Calculated properties

formula & symmetry & theory & m_h* (ab plane) [m0] \\
\hline
HgS2O6F2 & P-3 & r2SCAN+rVV10 & 2.0 \\